Compound, Symmetry, Case, Method, Remark, Result
Al₂NiCo, No. 123, -, GGA-PBEsol, -, D(E) averaged from about 0.4 eV below to about 0.4 eV above E_F 0.506 states/eV per atom; spin polarization ratio near the Fermi energy 8.68 %; maximum local spin moment 0.448 μB; magnetocrystalline anisotropy energy E_MCA (positive favors an easy axis) -0.003 meV per atom; E_MCA/V (easy axis positive) -0.042 MJ/m³; atomic orbital magnetic moment (most magnetic element) 0.015 μB
Hf₃Mg₂GeO₁₀, No. 8, -, r²SCAN, -, m_e* 0.63 m_e
InGeTaO₆, No. 163, -, r²SCAN, -, shortest Ge–O bond length 1.90 Å; shortest Ta–O bond length 1.98 Å; shortest In–O bond length 2.20 Å
Hg5S4Te, R3m, -, PET-MAD-S 1.6 (machine-learned potential), -, lowest zone-center optical phonon frequency (negative if imaginary) 16.34 cm^-1
TaW2MnB4, Pmm2, -, r²SCAN, -, plasma energy 4.44 eV; Fermi velocity v_F (rms) 5.19 ×10⁵ m/s; interconnect figure of merit ρλ 13.9 ×10⁻¹⁶ Ω m²; minimum plasma frequency 4.17 eV; maximum plasma frequency 4.75 eV; figure of merit ρλ along the optimal transport axis 11.5 ×10⁻¹⁶ Ω m²
Ru2MnGe, P4/mmm, -, r²SCAN, -, "ħω_p (intraband, unscreened) 3.67 eV; minimum Drude plasma frequency over polarization directions 3.47 eV; lowest bulk plasmon energy 20.03 eV; solar-weighted absorptance of an optically thick sample 46 %; VLT (10 nm film) 21 %; spectral width of the indefinite-permittivity range 0.00 eV"
Bi₂Si₃O₉, No. 176, "zinc atom occupying a bismuth lattice site, sublattice concentration 1/4", r²SCAN, "doubtful: a missing or small moment may come from starting with too little spin, or none", substitutional energy 2.70 eV
NpHTeI, R3m, -, r²SCAN+rVV10, -, mean atoms-in-molecules (AIM) charge on Np 1.72 e; mean atoms-in-molecules (AIM) charge on H -0.57 e; mean atoms-in-molecules (AIM) charge on Te -0.63 e; mean atoms-in-molecules (AIM) charge on I -0.52 e